Computed values

Ca16Mg12Ga [Cm] was studied in r²SCAN, where its electrons per atom (filled shells, Ga 4s) equals 1.8, its band centre from the Fermi level (filled shells, Ga 4s) equals -5.74 eV, its electrons per atom (filled shells, Ga 4p) equals 3.8 and its band centre from the Fermi level (filled shells, Ga 4p) equals -1.42 eV.
Within GGA-PBEsol, a V(Ti)⁰ center (8-fold site) in Ti3Mo2Ni [P4/mmm] (24-site supercell, all Δμ = 0 relative to the elemental phases) is found to have a formation energy of 4.01 eV.
Within r²SCAN, Co5Ir [P-62m] is found to have a permittivity at 633 nm (ε1) of -4.9 and a permittivity at 633 nm (ε2) of 40.
Within rVV10, Sn2Pt2S6TeSe [Cm] is found to have a lowest optical phonon at the zone centre (negative if imaginary) of 64.82 cm⁻¹.
MnRh5Ir2 [I4/mmm] was studied in r²SCAN, where its interband ε2 (0.5 eV) equals 228, its interband ε2 (0.75 eV) equals 153, its interband ε2 (1 eV) equals 94, its interband ε2 (1.25 eV) equals 61, its interband ε2 (1.5 eV) equals 50 and its interband ε2 (2 eV) equals 37.
YAuSi [P-6m2] was studied in SevenNet-l3i5 (machine-learned potential) (remark: without LO-TO splitting), where its highest zone-center phonon equals 302 cm-1.
SrCa6Mg2 [C2/m] was studied in r²SCAN, where its mean Bader charge (Sr) equals 1.06 e and its mean Bader charge (Mg) equals -2.82 e.
LiNd2O3 [Pmmn] was studied in r²SCAN, where its volume equals 14.6 Å³/atom.